Calculated properties

Formula	Symmetry	Theory	First phononic band gap edge ratio from a machine-learned interatomic potential (upper/lower, 1 when there is no gap)	Zero-point energy from a machine-learned potential [meV per atom]	MLIP vibrational entropy S_vib at 298 K [J/(mol K)]
LaScC₂	No. 12	PET-MAD, harmonic, on a structure that the potential relaxed and DFT didn't	1.05	57.9	98.0